First-principles data

| compound | space group | functional | spectral reflectance R(λ) at 450 nm [%] | spectral reflectance R(λ) at 550 nm [%] | spectral reflectance R(λ) at 633 nm [%] | spectral reflectance R(λ) at 650 nm [%] |
|---|---|---|---|---|---|---|
| Y3Al3Si2 | Cmcm | r2SCAN meta-GGA | 51 | 51 | 53 | 52 |
| Ba3Ag4Al4 | I-43m | r2SCAN meta-GGA | 50 | 54 | 53 | 53 |
| VNb<sub>2</sub>C<sub>2</sub> | C2/m, #12 | r2SCAN meta-GGA | 49 | 49 | 52 | 52 |
| Ru<sub>5</sub>WSc<sub>2</sub>B<sub>2</sub> | P4/mbm, #127 | r2SCAN meta-GGA | 55 | 56 | 53 | 53 |
| Sc<sub>3</sub>Se<sub>3</sub>S | I4<sub>1</sub>32, #214 | r2SCAN meta-GGA | 32 | 33 | 23 | 21 |
| AlZn<sub>4</sub>Ag<sub>2</sub> | R-3m, #166 | r2SCAN meta-GGA | 82 | 84 | 86 | 87 |
| Au2SnSb | P4/mmm | r2SCAN meta-GGA | 84 | 83 | 77 | 78 |
| Ga<sub>4</sub>IrLa | Cmcm, #63 | r2SCAN meta-GGA | 57 | 58 | 62 | 62 |
| AgBiSn2S4 | P2/m | r2SCAN meta-GGA | 48 | 54 | 52 | 52 |
| LaRhPd4 | Cmmm | r2SCAN meta-GGA | 57 | 58 | 60 | 60 |
| Na3Tl2NbSe6 | C2/m | r2SCAN+rVV10 | 22 | 28 | 31 | 31 |
| Ta6W2Mo | C2/m | r2SCAN meta-GGA | 51 | 53 | 54 | 54 |
| AlCo<sub>3</sub> | Fm-3m, #225 | r2SCAN meta-GGA | 51 | 64 | 77 | 77 |
| Bi<sub>2</sub>Y<sub>3</sub>S | P-3m1, #164 | r2SCAN+rVV10 | 39 | 39 | 38 | 38 |
| Ga<sub>12</sub>Zn<sub>6</sub>Mg | R-3, #148 | r2SCAN meta-GGA | 81 | 83 | 84 | 84 |
| Sr2CoGaN | P4/mmm | r2SCAN meta-GGA | 40 | 41 | 37 | 39 |
| PtTbGe<sub>2</sub> | Immm, #71 | r2SCAN meta-GGA | 47 | 47 | 50 | 50 |
| Zn<sub>6</sub>AgIrBa<sub>2</sub> | Fm-3m, #225 | r2SCAN meta-GGA | 54 | 42 | 44 | 45 |
| Y4SnAsSe2 | P2/m | r2SCAN+rVV10 | 34 | 32 | 32 | 33 |
| In<sub>2</sub>PtPd<sub>5</sub> | Pbam, #55 | r2SCAN meta-GGA | 60 | 67 | 68 | 67 |
| GaIn<sub>4</sub>Ag<sub>3</sub>La<sub>2</sub> | P-4m2, #115 | r2SCAN meta-GGA | 53 | 54 | 55 | 56 |
| Bi<sub>2</sub>La<sub>4</sub>AsN<sub>2</sub> | C2/m, #12 | r2SCAN+rVV10 | 33 | 30 | 27 | 26 |
| PtIrVTa | Pmmm, #47 | r2SCAN meta-GGA | 55 | 56 | 54 | 55 |
| Fe3Co4Ga | P4/mmm | r2SCAN meta-GGA | 53 | 58 | 60 | 60 |
| Sn<sub>2</sub>Y<sub>4</sub>N | I4/mmm, #139 | r2SCAN meta-GGA | 34 | 46 | 47 | 46 |
| Ti3MoN4 | Pm-3m | r2SCAN meta-GGA | 48 | 75 | 82 | 83 |
| Sr2Ir3CuSb4 | P-4m2 | r2SCAN meta-GGA | 37 | 41 | 52 | 54 |
| BaRhAl11 | C2/m | r2SCAN meta-GGA | 70 | 72 | 73 | 73 |
| ordered ZrGe<sub>0.5</sub>Si<sub>0.5</sub> | P2<sub>1</sub>/m, #11 | r2SCAN meta-GGA | 46 | 48 | 49 | 50 |
| Ta5Mo4Ir | P4/mmm | r2SCAN meta-GGA | 52 | 56 | 60 | 61 |
| Al<sub>4</sub>GaZn<sub>3</sub>Ca<sub>2</sub> | P-4m2, #115 | r2SCAN meta-GGA | 59 | 58 | 56 | 56 |
| TaNi3S4 | P-43m | r2SCAN meta-GGA | 29 | 16 | 16 | 19 |